* Lu6RuO12 (R-3): r²SCAN mean phonon frequency 315 cm-1, Debye temperature of the mean phonon frequency 605 K, widest phonon gap 19 cm-1, zero point energy 58.7 meV/atom, isochoric specific heat at 298 K 0.283 J/(g K)
* Ag2CmO4 (C2/c): r²SCAN volume 13 Å³/atom
* O5 S2 Sm2 Ti2 (I4/mmm), F-for-S substitution (F_S), in the growth that favours it most: r²SCAN with HSE06 band edges formation energy with Fermi level in mid gap -0.57 eV
* La3Ir2Al4 (C2/m): r²SCAN resistivity times mean free path along worst axis 30.0 ×10⁻¹⁶ Ω m²
* Al1 Lu3 O6 (R-3): TASK calculated excess of the least direct gap over the band gap in TASK 0.13 eV
* Ge2 Sb1 Y5 (I4/mcm): r²SCAN elastic constant (C11) 122 GPa, elastic constant (C12) 27.0 GPa, elastic constant (C13) 47.6 GPa, elastic constant (C33) 99.5 GPa, elastic constant (C44) 45.3 GPa, elastic constant (C66) 34.2 GPa
* Cu1 Ga2 Pd1 Y1 (I-4m2): r²SCAN mean Bader charge (Y) 1.76 e, mean Bader charge (Pd) -0.93 e, mean Bader charge (Cu) -0.33 e, mean Bader charge (Ga) -0.24 e
* YCoIn5 (P4/mmm), +0.8% uniaxial strain along [001]: r²SCAN volume 22 Å³/atom
* MgZnTe2 (P-4m2): r²SCAN+rVV10 lattice thermal conductivity along a at 300 K by the Boltzmann equation in r2SCAN 12.40 W/(m K), lattice thermal conductivity along b at 300 K by the Boltzmann equation in r2SCAN 12.40 W/(m K), lattice thermal conductivity along c at 300 K by the Boltzmann equation in r2SCAN 10.64 W/(m K), free path beyond which half of the heat is carried at 300 K by the Boltzmann equation in r2SCAN 228.5 nm, mean lattice thermal conductivity with one isotope of each element at 300 K by the Boltzmann equation in r2SCAN 12.25 W/(m K), share of the heat-carrying phonons' scattering that is by four-phonon collisions at 300 K by the Boltzmann equation in r2SCAN 21.1 %
* Ba1 O6 Te2 (Cmcm): r²SCAN energy above hull 0.0 meV/atom, cohesive energy 4.30 eV/atom, density 6.12 g/cm³, formation energy with spin-orbit coupling -1.666 eV/atom
* Al1 Os6 Sc4 Si1 (P-3m1): r²SCAN (remark: the magnetic order is undecided) largest atomic moment 0.41 μB, magnetisation 0.15 T, size of the spin polarisation at Fermi level 40 %, lead of parallel spins over the best other order 1 meV per magnetic atom
* a-ITZO (Sn:Zn:In = 58:23:19): r²SCAN (remark: a learned potential made the glass) static dielectric constant 14.274
* O3 Sb1 Sr1 (P21/c): r²SCAN shifted to the HSE06 gap refractive index at long wavelengths 2.25, electronic permittivity 5.07, refractive index at 589 nm 2.45, birefringence at long wavelengths 0.019, birefringence at 589 nm 0.026, onset of direct absorption at 1 per μm 2.87 eV
* C10H19NO (P21): r²SCAN+rVV10 elastic constant (C44) 11.3 GPa, elastic constant (C55) 6.3 GPa, elastic constant (C66) 5.9 GPa, elastic constant (C15) 1.7 GPa, elastic constant (C25) -1.2 GPa, elastic constant (C35) -3.7 GPa
* SrPtTeO6 (P312), -3% biaxial strain in the (0001) plane: r²SCAN lattice constant a 5.075 Å, lattice constant c 5.584 Å, density 6.751 g/cm³, mean distance to the nearest neighbour 2.000 Å, shortest distance from O to its first shell of neighbours 1.929 Å, longest distance from O to its first shell of neighbours 1.994 Å
* Cu1 La1 S2 (P21/c), P-for-S substitution (P_S), site 4e at 0.42 0.12 0.72, in the growth that favours it most: r²SCAN with HSE06 band edges formation energy with Fermi level in mid gap 0.96 eV
* Ca3 Cd2 Se4 Te1 (Cm): optB88-vdW (remark: doubtful: the cell and its end members may not have kept one structure) energy of mixing from Ca5Se4Te and Cd5Se4Te in the I4/m structure 10.78 meV/atom
* Bi2 Br1 O4 Y1 (P4/mmm): r²SCAN bulk modulus 74 GPa
* In1 Se6 Y3 (R3): derived from AMSET without the carriers' screening of phonons (r²SCAN's bands fitted to HSE06's, with spin-orbit coupling), and from the phonons' Boltzmann equation (r²SCAN) peak figure of merit with electrons at 600 K for the lattice scaled from 300 K 0.332
* Rh2O3(II)-type Al2O3, Al interstitial (Al_i), in the growth that favours it most: r²SCAN with HSE06 band edges (remark: further charges may be stable) formation energy with Fermi level at valence band top (charge +3) -6.70 eV, formation energy with Fermi level at valence band top (charge +2) -1.94 eV, formation energy with Fermi level at valence band top (charge +1) 3.77 eV, formation energy with Fermi level at valence band top (charge 0) 11.22 eV
* Eu2 O2 Se1 (P-3m1), -3% uniaxial strain along [11-20], other dimensions held: HSE06 (remark: doubtful) calculated band gap 0.9 eV
* Rb2LiLa(BO3)2 (P21/c), (10-2) surface, ending in Li over O, from the bulk band edges: HSE06 surface ionization energy 5.6 eV
* Hf1 K2 Li2 Te4 (C222): HSE06 calculated smallest direct gap 2.442 eV
* delafossite CuRhO2 (R-3m), temperature: 300: Boltzmann equation in the hybrid HSE06 mean lattice thermal conductivity at 300 K by the Boltzmann equation in HSE06 110.99 W/(m K), lattice thermal conductivity in its worst direction at 300 K by the Boltzmann equation in HSE06 99.98 W/(m K), ratio of the best direction's lattice thermal conductivity to the worst's at 300 K by the Boltzmann equation in HSE06 1.17, mean width of the phonons, as a share of their frequency, at 300 K by the Boltzmann equation in HSE06 0.34 %, share of the lattice thermal conductivity that is tunnelling between modes at 300 K by the Boltzmann equation in HSE06 0.07 %
* CuTcO4 (Cmcm): r²SCAN bulk over shear modulus 2.06, longitudinal sound speed 3.85 km/s, transverse sound speed 2.09 km/s, mean sound speed 2.33 km/s, Debye temperature 295 K, minimum lattice thermal conductivity 0.81 W/(m K)
* Ba5Ni (Cm): r²SCAN volume 53 Å³/atom
* La4 S2 Sb1 Si1 (P2/m): r²SCAN+rVV10 wavelength (dip in reflectance) 630 nm, reflectance (dip in reflectance) 29 %
* Ba4 Nb9 O18 Ti1 (P4/mmm): r²SCAN bulk modulus 194 GPa
* Fe1 Nb1 Ni2 (P4/mmm): r²SCAN magnetisation 0.21 T, spin polarisation at Fermi level -88 %
* Sc5Co4Ni4Si2 (I41/a): r²SCAN volume 14 Å³/atom
* Al3 Ca1 Os2 (P4/mmm): HSE06 lowest optical phonon at the zone centre (negative if imaginary) 79.23 cm⁻¹
* ordered GaAs0.5Sb0.5 (P3m1), -1.2% uniaxial strain along [11-20]: HSE06 volume 26 Å³/atom